Calculated properties

Ta2HfMoP4 (Pmm2) was studied in GGA-PBEsol, where its formation energy equals -1.00 eV/atom.
Within r2SCAN+rVV10, K3YbAt6 (C2) is found to have a formation energy of -1.31 eV/atom.
Zr2InGe (P4/mmm) was studied in GGA-PBEsol, where its formation energy equals -0.52 eV/atom.
ordered Ga0.5Al0.5 (P4/nmm) was studied in revTPSS, where its formation energy equals -0.01 eV/atom.
Ga4P2AsSb (I-4) was studied in rSCAN, where its formation energy equals -0.41 eV/atom.
Within r2SCAN+rVV10, thallium cadmium protactinium selenide (Tl3Cd2PaSe6) (C2/m) is found to have a formation energy of -0.88 eV/atom.
A random substitutional alloy of CaCu3Mn2Ti2O12 (Im-3) was studied in r2SCAN+U, where its formation energy equals -2.16 eV/atom.
niobium tungsten tin telluride (NbWSn2Te8) (Pmm2) was studied in OFR2 (remark: doubtful: it includes the strain energy of another functional's geometry), where its formation energy equals -0.08 eV/atom.
Within r²SCAN, the Mg-Pd compound MgPd4 (I4/m) is found to have a formation energy of -0.39 eV/atom.
BaGa2GeO6 (R-3) (R-3 order with 33% unlike pairs) was studied in WC (remark: doubtful: it includes the strain energy of another functional's geometry), where its formation energy equals -2.07 eV/atom.
Ta4Ru5Co (C2/m) was studied in r²SCAN, where its formation energy equals -0.33 eV/atom.
Within vdW-DF2, ZrPt2S2Se4 (P3m1) is found to have a formation energy of -0.77 eV/atom.